| Formula | Symmetry | Case | Functional | Remark | Result |
|---|---|---|---|---|---|
| Rh2PdTe6 | C2/m | - | r2SCAN+rVV10 | - | elastic constant (C44) 26.4 GPa; elastic constant (C55) 43.5 GPa; elastic constant (C66) 30.2 GPa; elastic constant (C15) -13.8 GPa; elastic constant (C25) 1.1 GPa; elastic constant (C35) -11.7 GPa |
| Ag3Ge2 | P-6m2 | - | DFT-r2SCAN | - | net magnetic moment 0.00 μB per atom |
| Pd8Sb2Te | C2/m | - | DFT-r2SCAN | - | absorption of a small sphere in water (400 to 700 nm) 21 μm²/μm³; absorption of a small sphere in water (700 to 1350 nm) 5.8 μm²/μm³ |
| PtGeSe4 | C2/m | - | HSE06 with spin–orbit coupling | - | undoped conductivity over relaxation time (600 K) 0.00084 ×10¹⁸ per Ω m s; undoped conductivity over relaxation time (900 K) 0.033 ×10¹⁸ per Ω m s |
| monoclinic silver carbonate | - | ε = +2% along [001], all other strain components zero | DFT-PBEsol | doubtful: it relaxed to a cell whose proportions differ from the given one's by over 8% | hole mass (harmonic mean over directions) 1.099 m_e; energy relative to the unstrained cell 1.385 meV/atom; uniaxial stress, positive in tension 2.188 GPa |
| Ti4LaSr3O12 | Amm2 | - | r2SCAN+U | - | magnetisation 0.048 T; spin polarisation at Fermi level 88 % |
| ZnRhCa | Imma | - | DFT-r2SCAN | - | shear modulus 35.6 GPa; Young's modulus 94.8 GPa; Poisson ratio 0.33; density 6.44 g/cm³; hydrostatic bulk modulus 92.1 GPa; universal anisotropy index 0.84 |
| La4SbTe2Se | P2/m | - | r2SCAN+rVV10 | - | rms displacement at 298 K (Te, a) 0.094 Å; rms displacement at 298 K (Te, b) 0.093 Å; rms displacement at 298 K (Te, c) 0.090 Å; rms displacement at 298 K (Se, a) 0.092 Å; rms displacement at 298 K (Se, b) 0.094 Å; rms displacement at 298 K (Se, c) 0.096 Å |